Calculated properties

ordered Cd$_{0.5}$Hg$_{0.5}$Se (P$\bar{4}$m2, tetragonal) by GGA-PBE (remark: doubtful: it includes the strain energy of another functional's geometry) -> enthalpy of mixing ΔH$_{mix}$ from the F$\bar{4}$3m end members HgSe and CdSe 4.449 meV/atom